| Crystal | Symmetry | Method | Remark | Total spin moment [μB per formula unit] |
|---|---|---|---|---|
| UTeO6 | R-3 | HSE06+D3 | - | 0.00 |
| InGeTe | R-3m, No. 166 | r²SCAN+rVV10 | - | 0.00 |
| iron monosilicide | P6/mmm, No. 191 | LDA | other calculations of this phase find no net moment | 1.03 |
| Nb2SnVS8 | Pmm2, No. 25 | rVV10 | doubtful; another spin order may be lower | 1.84 |
| Fe4Ni15Al | P4/mmm | r2SCAN | - | 22.33 |
| As8Se3 | R-3m, No. 166 | r²SCAN+D4 | - | 0.00 |
| Cs2FeInF6 | Fm-3m | r²SCAN+U | - | 0.00 |
| MnAu2Ga | Fm-3m | BLYP | another spin order may be lower | 3.98 |
| Cu3Ga2P4 | P3m1, No. 156 | r²SCAN+rVV10 | - | 0.00 |
| Sr2CaBN3 | P4/mmm, No. 123 | r2SCAN | - | 0.00 |
| LaPtP | I4_1md, No. 109 | r2SCAN | - | 0.00 |
| Sc2OsIr | Fm-3m, No. 225 | r2SCAN | - | 0.00 |